| compound | symmetry | theory | remark | result |
|---|---|---|---|---|
| WMo3S8 | Pm | PBE+D3(BJ) | - | conventional cell volume 210.6 Å³; number of formula units Z 1; volume per atom 17.55 Å³ |
| rubidium potassium silver telluride RbKAg2Te2 | P-3m1 | MACE-MPA-0 (machine-learned potential) | - | volume of the unit cell (6 atoms) 208.7 Å³; volume per atom 34.79 Å³ |
| silver niobium oxide Ag2Nb4O11 | C2/m | DFT (r2SCAN) | - | volume of the conventional unit cell 448.5 Å³; number of formula units Z 2 |
| aluminum nitride AlN | P-6m2 | DFT (PBE) | - | unit cell volume (Z = 1) 18.00 Å³ |
| InGaPSb | R3m | DFT (PBE) | - | unit-cell volume (hexagonal axes) 344.1 Å³; number of atoms in the cell 12; volume per atom 28.68 Å³ |
| barium titanium selenide BaTiSe3 | Cc | r²SCAN+rVV10 | - | unit-cell volume (Z = 4) 522.4 Å³ |
| MgSn intermetallic | Pmmn | DFT (r2SCAN) | - | conventional cell volume 290.2 Å³; number of atoms in the cell 12 |
| sodium palladium antimonide Na2PdSb2 | Cmcm | HSEsol | - | cell volume V 523.4 Å³; number of formula units Z 4 |
| AgCu2AsO4 | I-42m | hybrid DFT (HSE06) | doubtful: it relaxed to a cell whose proportions differ from the given one's by over 8% | volume of the unit cell 208.5 Å³; number of formula units Z 2; volume per atom 13.03 Å³ |
| W2Co2Ni3 intermetallic | Cmmm | DFT (PBEsol) | - | unit cell volume (14 atoms) 167.5 Å³; volume per atom 11.97 Å³ |
| silver indium antimonide Ag2InSb | P4/mmm | DFT (PBE) | - | unit cell volume 88.62 Å³; number of formula units Z 1 |
| ScMgCu4 intermetallic | F-43m | DFT (r2SCAN) | - | volume of the conventional unit cell 343.2 Å³; number of atoms in the cell 24 |
| Mg2GaSbN4 | Pm | hybrid DFT (HSE06) | - | cell volume V (8 atoms) 103.0 Å³ |
| Mg2Zn2SeTe3 | Pmm2 | PET-OMAD-S+D3(BJ) (machine-learned potential) | - | conventional cell volume 222.7 Å³; number of formula units Z 1 |
| Ta2Cr3Mn intermetallic | R-3m | DFT (PBEsol) | - | cell volume (hexagonal axes) 238.4 Å³; number of formula units Z 3 |
| Ta4NbVC3 | P3m1 | DFT (PBEsol) | - | conventional cell volume 118.7 Å³; number of formula units Z 1; volume per atom 13.19 Å³ |
| tungsten niobium silicide WNb2Si2 | P4/mbm | SOGGA11 | - | volume of the conventional unit cell (Z = 2) 154.7 Å³; volume per atom 15.47 Å³ |
| platinum nickel palladium oxide Pt2NiPdO8 | P-1 | r²SCAN+rVV10 | - | unit cell volume (Z = 1) 131.0 Å³ |
| CaMg14Hf intermetallic | P4/mmm | DFT (r2SCAN) | - | unit cell volume (Z = 1) 371.8 Å³; volume per atom 23.24 Å³ |
| Sc2CO | R-3m | DFT (r2SCAN) | - | volume of the conventional unit cell (hexagonal axes, 24 atoms) 327.2 Å³; volume per atom 13.63 Å³ |
| delafossite CuCoO2 | - | DFT (PBEsol) | - | unit-cell volume (hexagonal axes) 115.9 Å³; number of formula units Z 3; volume per atom 9.661 Å³ |
| Hf2TiMnAl3 intermetallic | P6mm | DFT (PBEsol) | - | cell volume 114.3 Å³; number of formula units Z 1 |
| thallium aluminum oxide TlAlO2 | Fd-3m | DFT (r2SCAN) | - | unit cell volume (Z = 8) 511.4 Å³; volume per atom 15.98 Å³ |
| CaAu2GeS2Se2 | P2_12_12 | DFT (PBEsol) | - | unit-cell volume (16 atoms) 380.0 Å³ |